Computed values

chalcopyrite magnesium silicon phosphide [#122] by PBEsol => cell volume 331.0 Å³, number of atoms in the cell 16
Ga₂AlAs₃ [#157] by r²SCAN => unit cell volume (12 atoms) 273.6 Å³, volume per atom 22.80 Å³
VW₂NbC₄ [#65] by HSE12s => cell volume 159.6 Å³, number of atoms in the cell 16
TiNb [#139] by SG4 => unit cell volume (16 atoms) 272.3 Å³, volume per atom 17.02 Å³
half-Heusler ZrCoSb [#216] by r²SCAN => cell volume V 223.1 Å³, number of atoms in the cell 12
CSe2 [R-3c] by rev-vdW-DF2 => unit cell volume (hexagonal axes, 72 atoms) 2078 Å³
BaSr3Cl8 [Pm-3m] by PBEsol => cell volume V 342.4 Å³, number of formula units Z 1
MgHfCu₂Ga₂ [#164] by PBEsol => unit cell volume (Z = 1) 94.14 Å³